DFT results

* Li2IBr (space group P3m1, no. 156): r2SCAN+rVV10 ΔHf -1.53 eV per atom
* LaPdAl4 (space group Cmcm, no. 63): DFT-r2SCAN ΔHf -0.64 eV per atom